Calculated properties

Bi₂OF₄ [C2/c]
functional: r²SCAN+rVV10
remark: without LO-TO splitting
highest zone-center phonon: 530 cm⁻¹

V₄WMo₅ [P4/mmm]
functional: r²SCAN
field gradient Vzz (W): 0.65 ×10²¹ V/m²
field gradient's asymmetry (W): 0.00